Computed values

According to PBE, PbFCl-type CaClF has a volume of the conventional unit cell of 106.1 Å³ and a number of atoms in the cell of 6.